According to DFT-r2SCAN, monoclinic Ag3AsCl6 in P2_1/m has a volume of the conventional unit cell (20 atoms) of 507.0 Å³. According to DFT-r2SCAN, PdIn2SnO6 in R3 has a volume of the conventional unit cell (hexagonal axes, Z = 3) of 378.1 Å³. According to DFT-PBEsol, monoclinic Ag2K2CsH5 in C2/m has a volume of the conventional unit cell of 361.8 Å³ and a number of atoms in the cell of 20. According to DFT-HSE06, rhombohedral Ga3InPAs3 in R3m has a volume of the conventional unit cell (hexagonal axes, 24 atoms) of 567.0 Å³. According to DFT-r2SCAN, A15 PtNb3 has a volume of the conventional unit cell of 138.0 Å³ and a number of atoms in the cell of 8. According to PET-MAD-S 1.6 (machine-learned potential), monoclinic Ga5AlP3As3 in Cm has a volume of the conventional unit cell of 516.7 Å³ and a number of formula units Z of 2. According to DFT (LDA), trigonal Ga4In4SSe7 in P3m1 has a volume of the conventional unit cell of 402.5 Å³ and a number of atoms in the cell of 16. At the MS0 level, tetragonal Au3V in P4/nmm (remark: doubtful: it relaxed to a cell whose proportions differ from the given one's by over 8%) shows a volume of the conventional unit cell of 127.7 Å³, a number of atoms in the cell of 8 and a volume per atom of 15.96 Å³. At the DFT-PBEsol level, orthorhombic Al2Pd5Mg in Fmmm shows a volume of the conventional unit cell of 464.1 Å³ and a number of atoms in the cell of 32. At the r2SCAN+rVV10 level, monoclinic Cd2Ge2As3N in C2 shows a volume of the conventional unit cell (Z = 2) of 341.3 Å³. According to PET-OMat-S (machine-learned potential), rhombohedral SiC3 in R3m has a volume of the conventional unit cell (hexagonal axes, Z = 3) of 98.29 Å³ and a volume per atom of 8.191 Å³. At the DFT-r2SCAN level, tetragonal cesium triborate (CsB3O5) in P4_1 shows a volume of the conventional unit cell of 552.2 Å³ and a number of formula units Z of 4. At the DFT-PBE level, wurtz-stannite GaCd2AgS4 shows a volume of the conventional unit cell (16 atoms) of 385.9 Å³ and a volume per atom of 24.12 Å³. At the DFT-r2SCAN level, LaMnFeS4 in P4/nbm shows a volume of the conventional unit cell of 315.6 Å³ and a number of formula units Z of 2. At the DFT-r2SCAN level, orthorhombic Y2Ba3P4 in Cmcm shows a volume of the conventional unit cell (36 atoms) of 1142 Å³ and a volume per atom of 31.72 Å³. According to DFT-r2SCAN, BaRh2Zn in Pmmn has a volume of the conventional unit cell of 189.8 Å³ and a number of formula units Z of 2. At the DFT-r2SCAN level, Co2NiAl3 in Cmmm shows a volume of the conventional unit cell (Z = 2) of 138.7 Å³ and a volume per atom of 11.56 Å³. At the PET-OMAD-S (machine-learned potential) level, tetragonal Cu5AgPt2 in I4/mmm shows a volume of the conventional unit cell of 207.8 Å³ and a number of atoms in the cell of 16. According to DFT-r2SCAN, tetragonal Pd4Mg in I4/m has a volume of the conventional unit cell (10 atoms) of 151.4 Å³. At the MACE-MPA-0 (machine-learned potential) level, cubic RuCo3Sr8 in Pm-3m shows a volume of the conventional unit cell of 416.3 Å³ and a number of atoms in the cell of 12. At the GFN1-xTB (tight binding) level, InGaP2 in P-4m2 shows a volume of the conventional unit cell of 192.8 Å³ and a number of formula units Z of 2. According to DFT-r2SCAN, YAuSe2 in P-421m has a volume of the conventional unit cell (8 atoms) of 192.9 Å³ and a volume per atom of 24.11 Å³. According to DFT-PBEsol, trigonal SnCd2O3 in P-3m1 has a volume of the conventional unit cell (6 atoms) of 84.18 Å³. According to PBE+D3(BJ), rhombohedral tin telluride (SnTe) in R-3m has a volume of the conventional unit cell (hexagonal axes) of 386.5 Å³, a number of atoms in the cell of 12 and a volume per atom of 32.21 Å³.